Task: estimate the r²SCAN result for K3HgPb4 (Pmmn, no. 59).
Answer: mean Bader charge (K) 0.76 e, mean Bader charge (Hg) -0.57 e and mean Bader charge (Pb) -0.43 e

Q: What does r²SCAN give for Sr2Ir3PtAs4 (P-4m2, no. 115)?
A: The theoretical band gap is 0.0 eV.